Q: What does r2SCAN, of the electrons alone, at long wavelengths give for BeGaF5 in C2/c?
A: The double refraction is 0.016 and the refractive index is 1.403.

Q: What does HSE06, of the electrons alone, at long wavelengths give for HgBF4 in C2/m?
A: The double refraction is 0.216 and the refractive index is 1.517.

Task: estimate the r2SCAN, of the electrons alone, at long wavelengths result for KAs4O6I in P6/mmm.
Answer: double refraction 0.381 and refractive index 2.024

Task: estimate the r2SCAN, of the electrons alone, at long wavelengths result for KZrSnF7 in Cmcm.
Answer: double refraction 0.048 and refractive index 1.560